First-principles data

Task: estimate the r²SCAN result for SrRhPdSnSb (P4/nmm, No. 129).
Answer: bare plasma frequency ωpl 4.95 eV, root-mean-square Fermi velocity 5.92 ×10⁵ m/s, ρ0λ product 12.6 ×10⁻¹⁶ Ω m², ωp,min 4.92 eV, ωp,max 5.02 eV and ρ0λ along the best axis 12.6 ×10⁻¹⁶ Ω m²

Q: What does r²SCAN+rVV10 give for the Sr-Zr-Bi compound SrZrBi2 (R-3m, No. 166)?
A: The bare plasma frequency ωpl is 2.35 eV, the root-mean-square Fermi velocity is 5.72 ×10⁵ m/s, the ρ0λ product is 52.6 ×10⁻¹⁶ Ω m², the ωp,min is 1.91 eV, the ωp,max is 2.54 eV and the ρ0λ along the best axis is 45.3 ×10⁻¹⁶ Ω m².

Q: What does r²SCAN give for NiCu (Pnma)?
A: The bare plasma frequency ωpl is 5.33 eV, the root-mean-square Fermi velocity is 4.09 ×10⁵ m/s, the ρ0λ product is 10.4 ×10⁻¹⁶ Ω m², the ωp,min is 5.27 eV, the ωp,max is 5.41 eV and the ρ0λ along the best axis is 9.51 ×10⁻¹⁶ Ω m².

Q: What does r²SCAN give for the scandium iron boride Sc2FeB6 (Pbam, No. 55)?
A: The bare plasma frequency ωpl is 1.77 eV, the root-mean-square Fermi velocity is 2.70 ×10⁵ m/s, the ρ0λ product is 48.0 ×10⁻¹⁶ Ω m², the ωp,min is 1.49 eV, the ωp,max is 1.95 eV and the ρ0λ along the best axis is 42.0 ×10⁻¹⁶ Ω m².

Task: estimate the r²SCAN result for Pd2Au3In2 (C2/m).
Answer: bare plasma frequency ωpl 7.06 eV, root-mean-square Fermi velocity 11.0 ×10⁵ m/s, ρ0λ product 11.1 ×10⁻¹⁶ Ω m², ωp,min 6.15 eV, ωp,max 8.10 eV and ρ0λ along the best axis 8.58 ×10⁻¹⁶ Ω m²

Q: What does r²SCAN give for NbCoNiZn (F-43m)?
A: The bare plasma frequency ωpl is 2.89 eV, the root-mean-square Fermi velocity is 4.86 ×10⁵ m/s, the ρ0λ product is 29.4 ×10⁻¹⁶ Ω m² and the spin polarization of the current is 100 %.

Q: What does r²SCAN give for the La-Ag-Ga compound La3AgGa2 (P4/mmm, No. 123)?
A: The bare plasma frequency ωpl is 3.34 eV, the root-mean-square Fermi velocity is 4.02 ×10⁵ m/s, the ρ0λ product is 21.5 ×10⁻¹⁶ Ω m², the ωp,min is 3.00 eV, the ωp,max is 3.50 eV and the ρ0λ along the best axis is 18.7 ×10⁻¹⁶ Ω m².

Task: estimate the r²SCAN result for the Ca-Au-Sn compound Ca2AuSn (P4/mmm, No. 123).
Answer: bare plasma frequency ωpl 5.71 eV, root-mean-square Fermi velocity 8.71 ×10⁵ m/s, ρ0λ product 14.4 ×10⁻¹⁶ Ω m², ωp,min 3.47 eV, ωp,max 6.55 eV and ρ0λ along the best axis 10.9 ×10⁻¹⁶ Ω m²

Q: What does r²SCAN give for Ba2Ga3Ge (Fmmm)?
A: The bare plasma frequency ωpl is 1.58 eV, the root-mean-square Fermi velocity is 2.97 ×10⁵ m/s, the ρ0λ product is 63.7 ×10⁻¹⁶ Ω m², the ωp,min is 1.18 eV, the ωp,max is 1.80 eV and the ρ0λ along the best axis is 52.5 ×10⁻¹⁶ Ω m².

Task: estimate the r²SCAN result for the V-Ga-Al compound V6GaAl2 (P-1, No. 2).
Answer: bare plasma frequency ωpl 2.21 eV, root-mean-square Fermi velocity 1.79 ×10⁵ m/s, ρ0λ product 20.1 ×10⁻¹⁶ Ω m², ωp,min 1.99 eV, ωp,max 2.38 eV and ρ0λ along the best axis 18.0 ×10⁻¹⁶ Ω m²

Q: What does r²SCAN give for the Fe-Rh-Pt compound FeRh3Pt12 (P4/mmm, No. 123)?
A: The bare plasma frequency ωpl is 5.37 eV, the root-mean-square Fermi velocity is 3.71 ×10⁵ m/s, the ρ0λ product is 7.53 ×10⁻¹⁶ Ω m², the ωp,min is 4.47 eV, the ωp,max is 5.77 eV and the ρ0λ along the best axis is 6.65 ×10⁻¹⁶ Ω m².

Q: What does r²SCAN give for Nb3Se3S (P6_3/m, No. 176)?
A: The bare plasma frequency ωpl is 1.82 eV, the root-mean-square Fermi velocity is 2.42 ×10⁵ m/s, the ρ0λ product is 45.9 ×10⁻¹⁶ Ω m², the ωp,min is 0.84 eV, the ωp,max is 2.92 eV and the ρ0λ along the best axis is 20.0 ×10⁻¹⁶ Ω m².

Q: What does r²SCAN give for MnNi4Sb (C2/m)?
A: The bare plasma frequency ωpl is 3.17 eV, the root-mean-square Fermi velocity is 3.18 ×10⁵ m/s, the ρ0λ product is 16.8 ×10⁻¹⁶ Ω m², the ωp,min is 2.45 eV, the ωp,max is 3.79 eV and the ρ0λ along the best axis is 11.8 ×10⁻¹⁶ Ω m².

Q: What does r²SCAN give for the lanthanum scandium zirconium oxide LaSc2ZrO (P4/mmm, No. 123)?
A: The bare plasma frequency ωpl is 3.37 eV, the root-mean-square Fermi velocity is 2.81 ×10⁵ m/s, the ρ0λ product is 14.2 ×10⁻¹⁶ Ω m², the ωp,min is 3.04 eV, the ωp,max is 3.52 eV and the ρ0λ along the best axis is 13.8 ×10⁻¹⁶ Ω m².

Q: What does r²SCAN give for the Co-Ir compound CoIr5 (Amm2, No. 38)?
A: The bare plasma frequency ωpl is 5.12 eV, the root-mean-square Fermi velocity is 3.69 ×10⁵ m/s, the ρ0λ product is 8.06 ×10⁻¹⁶ Ω m², the ωp,min is 3.66 eV, the ωp,max is 6.60 eV and the ρ0λ along the best axis is 5.37 ×10⁻¹⁶ Ω m².

Task: estimate the r²SCAN result for the V-Rh-Ir compound V2RhIr (Amm2, No. 38).
Answer: bare plasma frequency ωpl 3.41 eV, root-mean-square Fermi velocity 3.93 ×10⁵ m/s, ρ0λ product 17.8 ×10⁻¹⁶ Ω m², ωp,min 2.88 eV, ωp,max 4.19 eV and ρ0λ along the best axis 11.9 ×10⁻¹⁶ Ω m²